With r²SCAN+rVV10, we obtain for Ba3Al2As4 in Pnma a volume of the conventional unit cell (Z = 4) of 1043 Å³.

Calculations on KOsAlH6 in P312 with MACE-MPA-0 (machine-learned potential) yield a cell volume of 105.0 Å³ and a number of formula units Z of 1.

Calculations on AlBSb2 in P3m1 with r²SCAN+rVV10 yield a volume of the conventional unit cell of 282.1 Å³, a number of atoms in the cell of 12 and a volume per atom of 23.51 Å³.

Calculations on Cs2Na2HgAs2 in R-3m with BLYP+D3(BJ) yield a unit cell volume (hexagonal axes, 21 atoms) of 767.6 Å³.

Calculations on Ga2Al3As5 in Cm with PET-OMat-S (machine-learned potential) yield a volume of the unit cell (20 atoms) of 473.0 Å³.

Calculations on Pb4SnTe5 in R-3m with MACE-MPA-0 (machine-learned potential) yield a volume of the conventional unit cell (hexagonal axes, 30 atoms) of 1047 Å³ and a volume per atom of 34.89 Å³.

With MS1, we obtain for Sc2InY2N5 in I4mm a unit cell volume (20 atoms) of 263.0 Å³.

Calculations on C49 HfSi2 in Cmcm with vdW-DF3-opt1 yield a unit cell volume (12 atoms) of 193.5 Å³.

Calculations on Ba2HgTeO6 in R-3 with r²SCAN+rVV10 yield a unit cell volume (hexagonal axes, 30 atoms) of 450.3 Å³.

With r²SCAN+rVV10, we obtain for Sb2SiTe5 in P2/m a unit cell volume of 532.8 Å³ and a number of atoms in the cell of 16.

With DFT-r2SCAN, we obtain for MgAu2O4 in P2/m a conventional cell volume of 109.3 Å³, a number of atoms in the cell of 7 and a volume per atom of 15.62 Å³.

Calculations on BaBe2O3 in P6/mmm with DFT-HSE06 yield a unit cell volume (Z = 1) of 81.72 Å³.

With PBE+U, we obtain for LiFeCO4 in Pnma a cell volume V of 276.9 Å³, a number of formula units Z of 4 and a volume per atom of 9.890 Å³.

Calculations on Ba6AsN2Br3 in C2/m with r²SCAN+rVV10 yield a unit cell volume of 759.6 Å³ and a number of formula units Z of 2.

Calculations on VTi3Si4 in Pmmm with PET-OMAD-S (machine-learned potential) yield a volume of the conventional unit cell (8 atoms) of 110.3 Å³.

Calculations on Pd3PtAu in P21/c with DFT-r2SCAN yield a volume of the conventional unit cell of 310.0 Å³ and a number of formula units Z of 4.